First-principles data

SCAN predicts that Bi$_3$Sb$_2$S in P$\bar{3}$m1 has a cell volume V of 176.8 Å³ and a number of formula units Z of 1.
r2SCAN+D3(BJ) predicts that CO$_2$ (carbon dioxide) in Pnma (remark: doubtful) has a volume of the unit cell (Z = 4) of 168.2 Å³ and a volume per atom of 14.02 Å³.
HSE06 gives α-NaFeO2-type SrHfN2 in R-3m a unit cell volume (hexagonal axes, Z = 3) of 170.6 Å³ and a volume per atom of 14.22 Å³.
GGA-PBEsol gives In$_2$Al$_5$P$_3$As$_4$ in R3m a unit cell volume (hexagonal axes) of 973.8 Å³ and a number of formula units Z of 3.